Calculated properties

| compound | space group | system | method | remark | result |
|---|---|---|---|---|---|
| SmTaO4 | P2/c, #13 | - | DFT-r2SCAN | - | Fröhlich coupling constant α for electrons 2.94; electron polaron binding energy 216 meV; e⁻ polaron eff. mass 3.0 mₑ; Fröhlich α (holes) 3.40; binding energy of the hole polaron 251 meV; m_pol (holes) 4.5 mₑ |
| Fe2Te4O11 | P2_1/c, #14 | - | r²SCAN+U | - | electron effective mass along the b axis 29 mₑ |
| Zr4RhPd | Cmmm | - | DFT-r2SCAN | - | n(Zr 4d) per atom summed over filled states 3.0; centre of gravity of the occupied Zr 4d states with respect to the Fermi energy -1.75 eV; n(Rh 4d) per atom summed over filled states 8.3; centre of gravity of the occupied Rh 4d states with respect to the Fermi energy -2.88 eV; n(Pd 4d) per atom summed over filled states 9.2; centre of gravity of the occupied Pd 4d states with respect to the Fermi energy -3.85 eV |
| Pn-3m SiC2N4(110) on Pnma Ca3SiO(100) | - | - | r²SCAN+rVV10 with HSE06 band edges | - | valence band discontinuity ΔEv (positive if higher in SiC2N4) -3.06 eV; conduction band discontinuity ΔEc (positive if higher in SiC2N4) 1.95 eV |
| Cs2HgO2 | I4/mmm, #139 | free holes | r²SCAN with spin–orbit coupling | - | Seebeck coefficient at 600 K and a carrier concentration of 1e+18 cm⁻³ 792 μV K⁻¹; Seebeck coefficient at 600 K and a carrier concentration of 1e+19 cm⁻³ 594 μV K⁻¹; Seebeck coefficient at 600 K and a carrier concentration of 1e+20 cm⁻³ 396 μV K⁻¹; Seebeck coefficient at 600 K and a carrier concentration of 1e+21 cm⁻³ 204 μV K⁻¹ |
| Fe7Ir | P4/mmm, #123 | - | DFT-r2SCAN | - | L* (CIELAB colour) 79; redness (a*) 0.00; CIELAB b* 5; C* 5 |
| CrGeSTe | R-3m | - | DFT-r2SCAN | doubtful: it relaxed to a cell whose proportions differ from the given one's by over 8% | volume per atom 22.3 Å3/atom |
| Y3S2 | R-3m, #166 | - | DFT-HSE06 | - | density of states N(E) averaged over approximately EF ± 0.2 eV 0.654 states/eV per atom; G_VRH 46.04 GPa; Young's modulus (Voigt–Reuss–Hill average) 115.0 GPa; elastic constant C11 140.1 GPa; elastic constant C12 30.06 GPa; elastic constant C13 54.58 GPa |
| Al(SeO4)F | C2/c, #15 | at 300 K | DFT-r2SCAN | - | single-grain lattice thermal conductivity κl (a axis, 100 nm grain) 4.8 W/(m K); b-axis lattice thermal conductivity of a single 100 nm grain 4.8 W/(m K); lattice thermal conductivity along the c axis within a single 100 nm grain 5.0 W/(m K) |
| NaZnF3 | Pnma, #62 | - | DFT-r2SCAN | - | C44 28.9 GPa; C55 37.4 GPa; C66 36.9 GPa |
| C6H8N2S4 | P2_1/c, #14 | - | r²SCAN with spin–orbit coupling | - | hole-band spin splitting 0.00 meV; α (VB spin splitting) 0.00 eV Å; energy separation of the spin-split conduction bands 0.00 meV; spin-splitting strength α in the conduction band 0.00 eV Å |
| GeSb2Te4 | R3m, #160 | Te antisite on the Sb site, site 3a at 0 0 0.57 | r²SCAN+rVV10 with HSE06 band edges | further charges may be stable | (1+/1−) CTL above the VBM 0.18 eV; (1+/1−) CTL below the CBM 0.22 eV |